1. Pb4S3F2 (R-3m): r²SCAN+rVV10 unit cell volume (hexagonal axes) 642.1 Å³, number of formula units Z 3, volume per atom 23.78 Å³
2. WTa3N4 (P2/m): PBE volume of the unit cell (Z = 1) 85.87 Å³
3. 1T-TiTe2 (P-3m1): PBE+D3(BJ) unit cell volume 75.45 Å³, number of atoms in the cell 3
4. RbKTl2Au4Te4 (C2/m): HISS unit cell volume (24 atoms) 758.2 Å³
5. Nb2V3Al (R-3m): r²SCAN+SOC conventional cell volume (hexagonal axes, 18 atoms) 273.8 Å³
6. MgLaNi2Ga2 (P-3m1): vdW-DF3-opt2 unit cell volume (Z = 1) 106.4 Å³, volume per atom 17.73 Å³
7. Gd2CoGa4Al4 (P4/mmm): MACE-MPA-0 (machine-learned potential) conventional cell volume (Z = 1) 201.6 Å³, volume per atom 18.33 Å³
8. NaBaTeF (P4/nmm): r²SCAN unit-cell volume (Z = 2) 220.9 Å³
9. V3MoO6 (R32): r²SCAN volume of the unit cell (hexagonal axes) 615.0 Å³, number of atoms in the cell 60, volume per atom 10.25 Å³
10. KNaGeO3 (Pna21): HSE06 unit cell volume (24 atoms) 356.4 Å³
11. Mg5AgIn4 (P4/mmm): PBEsol unit cell volume (Z = 1) 215.6 Å³
12. WSnS3Se (P3m1): PBE+D3(BJ) cell volume (Z = 1) 120.9 Å³
13. MgNiGa4 (Cmcm): r²SCAN cell volume (24 atoms) 385.2 Å³
14. V2W2O11 (P-1): r²SCAN+U unit-cell volume 388.8 Å³, number of atoms in the cell 30
15. LuBS3 (C2/m): r²SCAN unit-cell volume 350.5 Å³, number of formula units Z 4, volume per atom 17.53 Å³
16. CaGaAlSe4 (Ama2): r²SCAN+rVV10 cell volume V (28 atoms) 697.2 Å³, volume per atom 24.90 Å³